Computed values

[r2SCAN] Mn3GeC (space group Cmcm): net magnetic moment = 0.00 μB per formula unit